{"compound": "AgCd₂AlTe₄", "space_group": "I4̄2m", "method": "ensemble Monte Carlo (on r²SCAN's valleys corrected by HSE06)", "fall of the electrons' velocity between the field of its maximum and twice that field [%]": 25, "maximum drift velocity of electrons [10⁷ cm/s]": 1.44, "mean velocity of electrons over their first 50 nm at 100 kV/cm [10⁷ cm/s]": 3.65, "drift velocity of electrons at 100 kV/cm [10⁷ cm/s]": 0.63}
{"compound": "Be₂SnGeP₄", "space_group": "I4̄", "method": "ensemble Monte Carlo (on r²SCAN's valleys corrected by HSE06)", "remark": "with couplings borrowed from higher states", "fall of the electrons' velocity between the field of its maximum and twice that field [%]": 9, "maximum drift velocity of electrons [10⁷ cm/s]": 1.07, "field at which electrons reach 90% of their maximum velocity [kV/cm]": 47, "electron mobility along the field by Monte Carlo [cm²/(V s)]": 510, "mean energy of electrons at 100 kV/cm [eV]": 0.170, "mean velocity of electrons over their first 50 nm at 100 kV/cm [10⁷ cm/s]": 1.19}